Computed values

[Boltzmann equation in r2SCAN] MoZn3 (Pm-3m), temperature: 300: r2SCAN BTE mode-averaged phonon linewidth normalized by frequency at 300 K = 0.50 %, r2SCAN BTE coherent share of κ_lat at 300 K = 1.00 %
[r2SCAN+rVV10] amorphous Hf90Lu10 oxynitride with 50% N (remark: a learned potential made the glass): density d = 10.2 g/cm³
[DFT (r2SCAN)] KRaBP2O8 (Cc): convex hull distance ΔE_hull = 0.0 meV/atom, cohesive energy per atom = 5.65 eV atom⁻¹, ρ_calc = 4.04 g/cm³, E_form (SOC) = -2.727 eV atom⁻¹
[DFT (PBEsol)] Ta3TiW4 (P4/mmm): lowest optical phonon frequency at Γ (imaginary shown as negative) = 49.83 1/cm, phonon-induced electrical resistivity parallel to the basal plane at 300 K = 10.37 μΩ-cm, phonon-limited electrical resistivity ρ_c at 300 K = 13.92 μΩ-cm, total EPC strength λ = 0.606, electron mean free path (EMFP) at 300 K = 6.229 nm
[r2SCAN+rVV10] KNaOsCl6 (P312): magnetization M = 0.00 μB per atom
[DFT (r2SCAN)] Mg(HSeO3)2 (P21/c), at 300 K: lattice thermal conductivity κ_L in the a direction = 3.6 W/mK, lattice thermal conductivity along the b axis = 2.4 W/mK, κ_lat (c axis) = 3.2 W/mK
[DFT (r2SCAN)] V5W3 (Cmmm): DOS(E_F) = 1.08 per eV per atom
[r2SCAN+rVV10] CdBeTe2 (I-42d): bulk elastic modulus = 51 GPa